DFT results

Li<sub>2</sub>Cu<sub>3</sub> (I4/mmm, #139); DFT-r2SCAN; cell volume V 122.8 Å³; number of formula units Z 2
BiPuCl<sub>6</sub> (R-3, #148); r²SCAN+rVV10; unit cell volume (hexagonal axes, Z = 3) 696.2 Å³; volume per atom 29.01 Å³